Calculated properties

r2SCAN meta-GGA gives Rh2SnBi in No. 26 a second-order elastic constant C11 of 184 GPa, a second-order elastic constant C12 of 90.7 GPa, a second-order elastic constant C13 of 121 GPa, a second-order elastic constant C22 of 143 GPa, a second-order elastic constant C23 of 112 GPa and a second-order elastic constant C33 of 219 GPa.

r2SCAN meta-GGA gives Ca2La2Rh in P4/mmm an average volume per atom of 36.8 Å³ per atom.

r2SCAN meta-GGA predicts that Ag2Au7 in No. 189 has a compression modulus of 138 GPa.

r2SCAN meta-GGA gives the 237Np Mössbauer spectrum of Ca2NpMoO6 in P21/c a Np IS vs. NpAl2 of -32 mm/s.